Calculated properties

At the r2SCAN level, MgTiCu4Zn2 (P4/mmm, no. 123) shows a colour parameter L* of 74, a CIELAB a* of 4, a colour coordinate b* of -5 and a colour coordinate C* (CIELAB) of 7.
At the r2SCAN level, Ba2Pt6SiAs (R-3m, no. 166) shows a heat of formation of -0.82 eV per atom.